When C11b niobium disilicide is calculated with GGA-PBE, the cell volume V is 89.03 Å³ and the number of atoms in the cell is 6.

When the lithium lutetium tungsten oxide LiLuW2O8 (space group P2/c, no. 13) is calculated with r²SCAN, the volume of the conventional unit cell (24 atoms) is 285.1 Å³.

When Lu5Pt4 intermetallic (space group Pnma, no. 62) is calculated with r²SCAN, the cell volume V is 773.3 Å³ and the number of atoms in the cell is 36.

When ZnSiAsP (space group I212121) is calculated with PET-MAD-S 1.6+D3(BJ) (machine-learned potential), the unit cell volume (16 atoms) is 317.6 Å³.

We ran MACE-MPA-0 (machine-learned potential) on Mo3Ni intermetallic (space group Pm-3n, no. 223) and found that its volume of the conventional unit cell (Z = 2) is 117.3 Å³.

When the lead protactinium oxide PbPa2O6 (space group P-31m, no. 162) is calculated with r2SCANh, the unit cell volume (9 atoms) is 153.5 Å³.

When the neodymium gold arsenide Nd3Au3As4 (space group I-43d, no. 220) is calculated with r²SCAN, the unit-cell volume is 912.4 Å³ and the number of atoms in the cell is 40.

When InGe2N (space group P63/mmc, no. 194) is calculated with GGA-PBE, the conventional cell volume is 140.4 Å³ and the number of atoms in the cell is 8.